Calculated properties

| formula | symmetry | system | functional | density of electronic states g(E) within roughly 0.2 eV on either side of the Fermi level [states/eV per atom] | spin polarization near E_F [%] |
|---|---|---|---|---|---|
| Co₂Pt₂NiAl₅ | Amm2, orthorhombic | uniaxial strain ∥ [010]: -1.2% | r²SCAN | 0.369 | -7.89 |